DFT results

Q: What does r2SCAN give for tetragonal Pd₅Cu₄Au₄ (#87)?
A: The average imaginary part of the interband relative permittivity (800–2500 nm) is 39.

Task: estimate the r2SCAN result for monoclinic Pd₂Pt₃Cu₃ (#12).
Answer: average imaginary part of the interband relative permittivity (800–2500 nm) 66

Q: What does r2SCAN give for Hf4MoIr3 (I4/mmm)?
A: The average imaginary part of the interband relative permittivity (800–2500 nm) is 28.

Task: estimate the r2SCAN result for orthorhombic Zr₂Sb (#62).
Answer: average imaginary part of the interband relative permittivity (800–2500 nm) 35

Q: What does r2SCAN give for tetragonal Ti₅FeZn₄ (#123)?
A: The average imaginary part of the interband relative permittivity (800–2500 nm) is 32.

Q: What does r2SCAN give for monoclinic Hf₂IrPd (#12)?
A: The average imaginary part of the interband relative permittivity (800–2500 nm) is 35.

Q: What does r2SCAN give for tetragonal LaNiRhSnAs (#129)?
A: The average imaginary part of the interband relative permittivity (800–2500 nm) is 34.

Q: What does r2SCAN give for Ru4InSn6 (I-42m)?
A: The average imaginary part of the interband relative permittivity (800–2500 nm) is 21.

Q: What does r2SCAN give for BaIrZn2Al (P4/mmm)?
A: The average imaginary part of the interband relative permittivity (800–2500 nm) is 3.6.

Task: estimate the r2SCAN result for Ti5TaOs4 (P4/mmm).
Answer: average imaginary part of the interband relative permittivity (800–2500 nm) 24

Q: What does r2SCAN give for rhombohedral Ba₂Pd₆ZnIn (#148)?
A: The average imaginary part of the interband relative permittivity (800–2500 nm) is 32.

Q: What does r2SCAN give for Sc2BiN (P4/nmm)?
A: The average imaginary part of the interband relative permittivity (800–2500 nm) is 18.

Task: estimate the r2SCAN result for hexagonal V₂Fe₃Ge (#194).
Answer: average imaginary part of the interband relative permittivity (800–2500 nm) 44

Task: estimate the r2SCAN result for Y2ZnSi2 (P4/mbm).
Answer: average imaginary part of the interband relative permittivity (800–2500 nm) 25

Task: estimate the r2SCAN result for orthorhombic Ta₂Rh₅Ga (#55).
Answer: average imaginary part of the interband relative permittivity (800–2500 nm) 33

Q: What does r2SCAN give for monoclinic Ba₂ZnGe₂ (#12)?
A: The average imaginary part of the interband relative permittivity (800–2500 nm) is 16.

Task: estimate the r²SCAN+rVV10 result for monoclinic Ge₃Te₄ (#12).
Answer: average imaginary part of the interband relative permittivity (800–2500 nm) 20

Q: What does r2SCAN give for tetragonal SrIr₂Ge₂ (#139)?
A: The average imaginary part of the interband relative permittivity (800–2500 nm) is 14.

Task: estimate the r2SCAN result for Sc2OsTl (P4/mmm).
Answer: average imaginary part of the interband relative permittivity (800–2500 nm) 19

Task: estimate the r2SCAN result for orthorhombic PtAgZn₂ (#47).
Answer: average imaginary part of the interband relative permittivity (800–2500 nm) 21

Q: What does r2SCAN give for tetragonal TaNi₄Zn₃ (#123)?
A: The average imaginary part of the interband relative permittivity (800–2500 nm) is 39.

Task: estimate the r2SCAN result for HfTiCN (R3m).
Answer: average imaginary part of the interband relative permittivity (800–2500 nm) 4.6

Q: What does r2SCAN give for tetragonal MgHf₂Ru₅B₂ (#127)?
A: The average imaginary part of the interband relative permittivity (800–2500 nm) is 38.

Q: What does r2SCAN give for tetragonal PrB₂C₂ (#127)?
A: The average imaginary part of the interband relative permittivity (800–2500 nm) is 6.8.

Q: What does r2SCAN give for tetragonal ZrZn₂Sn (#123)?
A: The average imaginary part of the interband relative permittivity (800–2500 nm) is 14.

Q: What does r2SCAN give for orthorhombic LaRu₂RhB₂ (#65)?
A: The average imaginary part of the interband relative permittivity (800–2500 nm) is 29.

Q: What does r2SCAN give for Ca2CoRu3Si4 (P-4m2)?
A: The average imaginary part of the interband relative permittivity (800–2500 nm) is 29.

Task: estimate the r2SCAN result for orthorhombic HoNiSn (#62).
Answer: average imaginary part of the interband relative permittivity (800–2500 nm) 20

Q: What does r2SCAN give for CaRhIrSi2 (I-4m2)?
A: The average imaginary part of the interband relative permittivity (800–2500 nm) is 20.

Q: What does r2SCAN give for tetragonal Ag₂Au₉Sn (#123)?
A: The average imaginary part of the interband relative permittivity (800–2500 nm) is 33.

Q: What does r²SCAN+rVV10 give for monoclinic PtRh₃Se₈ (#12)?
A: The average imaginary part of the interband relative permittivity (800–2500 nm) is 26.

Q: What does r²SCAN+rVV10 give for rhombohedral Zr₃TaTe₈ (#166)?
A: The average imaginary part of the interband relative permittivity (800–2500 nm) is 13.